First-principles data

hexagonal LaCo2Al9 [P6/mmm] | r2SCAN | E_hull 0.0 meV/atom | atomization energy per atom 4.23 eV per atom | DOS at E_F 0.30 per eV per atom | bare Sommerfeld coefficient 8.4 mJ/(mol K²) | crystal density 4.06 g/cm³
orthorhombic Cr3B4 [Immm] | r2SCAN | vibrational entropy at 50 K 1.4 J/(mol K) | vibrational entropy at 100 K 12.6 J/(mol K) | vibrational entropy at 200 K 50.4 J/(mol K) | vibrational entropy at 298 K 89.6 J/(mol K) | vibrational entropy at 600 K 184.8 J/(mol K) | vibrational entropy at 1000 K 267.4 J/(mol K) [lab value: standard entropy 91.8 J/(mol K) (orthorhombic, 298 K)]
Ta4GaAlB2 [P-6m2] | r2SCAN | E_hull 96 meV/atom | atomization energy per atom 6.86 eV per atom | DOS at E_F 0.21 per eV per atom | bare Sommerfeld coefficient 4.08 mJ/(mol K²) | crystal density 11.71 g/cm³ | spin-orbit-corrected formation energy per atom -0.537 eV per atom
α-NaFeO2-type SrHfN2 | r2SCAN | C_V at 50 K 17.2 J/(mol K) | C_V at 100 K 40.4 J/(mol K) | C_V at 200 K 68.8 J/(mol K) | C_V at 298 K 82.4 J/(mol K) | C_V at 600 K 94.8 J/(mol K) | C_V at 1000 K 98.0 J/(mol K)
monoclinic SrSnS2 [P21/c] | r2SCAN+rVV10 | vibrational entropy at 50 K 19.6 J/(mol K) | vibrational entropy at 100 K 54.0 J/(mol K) | vibrational entropy at 200 K 108.0 J/(mol K) | vibrational entropy at 298 K 144.8 J/(mol K) | vibrational entropy at 600 K 212.4 J/(mol K) | vibrational entropy at 1000 K 262.8 J/(mol K)
HfTaNiSi2 [C2/m] | r2SCAN | E_hull 34 meV/atom | atomization energy per atom 6.44 eV per atom | DOS at E_F 0.44 per eV per atom | bare Sommerfeld coefficient 5.20 mJ/(mol K²) | crystal density 10.74 g/cm³ | spin-orbit-corrected formation energy per atom -0.781 eV per atom
hexagonal La10Bi3Sb3 [P-62m] | r2SCAN+rVV10 | E_hull 16 meV/atom | atomization energy per atom 4.74 eV per atom | DOS at E_F 0.66 per eV per atom | bare Sommerfeld coefficient 24.8 mJ/(mol K²) | crystal density 7.41 g/cm³ | spin-orbit-corrected formation energy per atom -1.090 eV per atom
monoclinic Nb3NiSi3 [C2/m] | r2SCAN | E_hull 42 meV/atom | atomization energy per atom 6.11 eV per atom | DOS at E_F 0.49 per eV per atom | bare Sommerfeld coefficient 8.05 mJ/(mol K²) | crystal density 6.89 g/cm³